DFT-r2SCAN gives MgRhPdCu (F-43m) (remark: metallic, and in good metals electrons carry most of the heat) a K/μ of 3.16, a vl of 4.91 km/s, a speed of sound (transverse waves) of 2.32 km/s, a mean acoustic wave velocity of 2.61 km/s, a Debye temperature θD of 323 K and a lower limit of lattice thermal conductivity of 0.92 W/mK.

DFT-r2SCAN gives Ni₃Ca₂Sr₂C₅ (C2/m) (remark: metallic, and in good metals electrons carry most of the heat) a K/μ of 2.58, a vl of 5.46 km/s, a speed of sound (transverse waves) of 2.76 km/s, a mean acoustic wave velocity of 3.09 km/s, a Debye temperature θD of 360 K and a lower limit of lattice thermal conductivity of 0.94 W/mK.

DFT-r2SCAN predicts that PtCrTi₂N (P4/mmm) (remark: metallic, and in good metals electrons carry most of the heat) has a K/μ of 1.78, a vl of 6.30 km/s, a speed of sound (transverse waves) of 3.57 km/s, a mean acoustic wave velocity of 3.97 km/s, a Debye temperature θD of 501 K and a lower limit of lattice thermal conductivity of 1.3 W/mK.

DFT-r2SCAN predicts that CaNiCuGe2 (I-4m2) (remark: metallic, and in good metals electrons carry most of the heat) has a K/μ of 2.17, a vl of 4.99 km/s, a speed of sound (transverse waves) of 2.67 km/s, a mean acoustic wave velocity of 2.98 km/s, a Debye temperature θD of 347 K and a lower limit of lattice thermal conductivity of 0.88 W/mK.

DFT-r2SCAN gives Ga₄Mg₂Ba (Immm) (remark: metallic, and in good metals electrons carry most of the heat) a K/μ of 2.58, a vl of 3.89 km/s, a speed of sound (transverse waves) of 1.97 km/s, a mean acoustic wave velocity of 2.21 km/s, a Debye temperature θD of 228 K and a lower limit of lattice thermal conductivity of 0.52 W/mK.

DFT-r2SCAN gives Sn₄Rh₄Ba₃ (I4̄3m) (remark: metallic, and in good metals electrons carry most of the heat) a K/μ of 2.27, a vl of 3.98 km/s, a speed of sound (transverse waves) of 2.10 km/s, a mean acoustic wave velocity of 2.34 km/s, a Debye temperature θD of 237 K and a lower limit of lattice thermal conductivity of 0.52 W/mK.

DFT-r2SCAN gives spodiosite-type Ca₂AsO₄Cl a K/μ of 1.61, a vl of 5.86 km/s, a speed of sound (transverse waves) of 3.42 km/s, a mean acoustic wave velocity of 3.79 km/s, a Debye temperature θD of 453 K and a lower limit of lattice thermal conductivity of 1.1 W/mK.

DFT-r2SCAN gives Ba4Sb6O19 (I23) a K/μ of 1.76, a vl of 5.47 km/s, a speed of sound (transverse waves) of 3.11 km/s, a mean acoustic wave velocity of 3.46 km/s, a Debye temperature θD of 417 K and a lower limit of lattice thermal conductivity of 1.1 W/mK.